With DFT (r2SCAN), we obtain for Zn2LaSrSi2 in P-3m1 a C11 of 157 GPa, a C12 of 29.7 GPa, a C13 of 32.3 GPa, a C33 of 102 GPa, a C44 of 42.8 GPa and a C14 of -0.3 GPa.
Calculations on AuCuMg2As2 in Pm with DFT (r2SCAN) yield a C11 of 132 GPa, a C12 of 68.1 GPa, a C13 of 56.3 GPa, a C22 of 130 GPa, a C23 of 56.1 GPa and a C33 of 148 GPa.
Calculations on CuPt2Pd2 in Immm with DFT (r2SCAN) yield a C11 of 337 GPa, a C12 of 179 GPa, a C13 of 142 GPa, a C22 of 249 GPa, a C23 of 187 GPa and a C33 of 319 GPa.
With DFT (r2SCAN), we obtain for Ga4Ti2Y in I4/mmm a C11 of 199 GPa, a C12 of 80.1 GPa, a C13 of 49.9 GPa, a C33 of 171 GPa, a C44 of 47.4 GPa and a C66 of 97.8 GPa.
Calculations on Ga2Pt4Nb3 in C2/m with DFT (r2SCAN) yield a C44 of 72.8 GPa, a C55 of 110 GPa, a C66 of 86.0 GPa, a C15 of -26.2 GPa, a C25 of -14.2 GPa and a C35 of 18.6 GPa.
Calculations on Co3(SeO3)3·H2O in P-1 with r²SCAN+U yield a C24 of -7.5 GPa, a C25 of -0.7 GPa, a C26 of -3.6 GPa, a C34 of -9.4 GPa, a C35 of -3.5 GPa and a C36 of -1.6 GPa.
Calculations on HgAg2GeTeS3 in Cm with r²SCAN+rVV10 and r²SCAN yield a C11 of 87.3 GPa, a C12 of 28.0 GPa, a C13 of 45.5 GPa, a C22 of 69.3 GPa, a C23 of 39.0 GPa and a C33 of 61.6 GPa.
With r²SCAN+rVV10 and r²SCAN, we obtain for ordered Hg0.5Cd0.5Te in Pmn21 a C44 of 10.7 GPa, a C55 of 10.8 GPa and a C66 of 11.6 GPa.
With DFT (r2SCAN), we obtain for ScRhIrSn in I-4m2 a C11 of 286 GPa, a C12 of 134 GPa, a C13 of 141 GPa, a C33 of 282 GPa, a C44 of 98.3 GPa and a C66 of 130 GPa.
With r²SCAN+rVV10, we obtain for In3AsSe3 in Cm a C46 of 4.5 GPa.
With DFT (r2SCAN), we obtain for Pb2RhF7 in P21/c a C46 of 1.2 GPa.
Calculations on Os3Th7 in P63mc with DFT (r2SCAN) yield a C11 of 126 GPa, a C12 of 73.3 GPa, a C13 of 56.1 GPa, a C33 of 112 GPa and a C44 of 25.1 GPa.